First-principles data

Hg3BeTe4 in P-43m | r2SCAN+rVV10 | volume of the conventional unit cell: 249.6 Å³ | number of formula units Z: 1
Ag5ScAs in No. 123 | SevenNet-l3i5 (machine-learned potential) | cell volume: 139.6 Å³ | number of atoms in the cell: 7
Ga7ZnTe8 in No. 160 | r²SCAN | volume of the conventional unit cell (hexagonal axes, 48 atoms): 1480 Å³ | volume per atom: 30.84 Å³
AuPd2Sc3 in No. 123 | r²SCAN | volume of the unit cell (Z = 1): 110.3 Å³
Ag2InGaSe2Te2 in C2 | r²SCAN | unit-cell volume (16 atoms): 469.3 Å³
TiNF in I41md | r2SCAN+D4 | cell volume: 147.5 Å³ | number of atoms in the cell: 12
Ni4Y3B4C3 in No. 139 | r²SCAN | volume of the conventional unit cell (Z = 2): 320.9 Å³ | volume per atom: 11.46 Å³
Tl3Ca3SeS2Cl3 in No. 8 | rVV10 | cell volume V: 686.2 Å³ | number of formula units Z: 2
Ga3NPSb in No. 156 | LDA | volume of the conventional unit cell: 115.1 Å³ | number of atoms in the cell: 6 | volume per atom: 19.19 Å³
CrZn4N4S in No. 82 | r2SCAN+rVV10 | volume of the unit cell (20 atoms): 247.6 Å³
SnNa6Sb in No. 187 | GGA-PBEsol | volume of the unit cell: 713.3 Å³ | number of formula units Z: 3 | volume per atom: 29.72 Å³
Au4V in No. 87 | BEEF-vdW (remark: not the ground state) | volume of the unit cell (Z = 2): 178.9 Å³
Al2PAs in No. 156 | r²SCAN | conventional cell volume: 260.3 Å³ | number of formula units Z: 3
PdTeIBr in No. 2 | r2SCAN+rVV10 | unit-cell volume: 231.7 Å³ | number of formula units Z: 2
nickel(II) oxide (NiO) in No. 129 | rev-vdW-DF2 | unit cell volume: 41.66 Å³ | number of atoms in the cell: 4
LuLa3S4 in No. 221 | PET-OMat-S (machine-learned potential) | conventional cell volume: 192.6 Å³ | number of atoms in the cell: 8 | volume per atom: 24.07 Å³